First-principles data

matlockite-type BaFI (space group P4/nmm) by PET-OMAD-S+D3(BJ) (machine-learned potential) => volume of the unit cell 160.1 Å³, number of formula units Z 2, volume per atom 26.68 Å³
delta-Al3Ni2 (space group P-3m1, No. 164) by HSE12 => volume of the unit cell (5 atoms) 67.16 Å³, volume per atom 13.43 Å³
RhNi2 (space group P-3m1) by PBE => volume of the unit cell (3 atoms) 36.73 Å³, volume per atom 12.24 Å³
pyrite-type MnTe2 (space group Pa-3) by rev-vdW-DF2 => volume of the unit cell 278.2 Å³, number of atoms in the cell 12
barium iodate (space group Cc, No. 9) by r2SCAN+rVV10 => volume of the unit cell (Z = 4) 644.0 Å³
Ti4Fe5Zn (space group P4/mmm) by r²SCAN => volume of the unit cell (10 atoms) 134.6 Å³
HfRuVSi2 (hafnium ruthenium vanadium silicide) (space group I-4m2, No. 119) by r²SCAN (remark: doubtful) => volume of the unit cell (10 atoms) 153.9 Å³, volume per atom 15.39 Å³
CaEuS2 (calcium europium sulfide) (space group R-3m, No. 166) by r2SCAN+rVV10 => volume of the unit cell (hexagonal axes) 287.4 Å³, number of formula units Z 3, volume per atom 23.95 Å³
CaLu2HfO6 (calcium lutetium hafnium oxide) (space group P21, No. 4) by r2SCANh => volume of the unit cell (Z = 2) 256.8 Å³, volume per atom 12.84 Å³
Pb3S2Se (space group I4/mmm) by PBEsol => volume of the unit cell (Z = 2) 320.1 Å³, volume per atom 26.68 Å³
yttrium selenide fluoride (space group P63/mmc, No. 194) by HSE06 => volume of the unit cell 256.5 Å³, number of formula units Z 4, volume per atom 21.37 Å³
ScMnGe (scandium manganese germanide) (space group P4/nmm, No. 129) by PBEsol => volume of the unit cell 96.43 Å³, number of atoms in the cell 6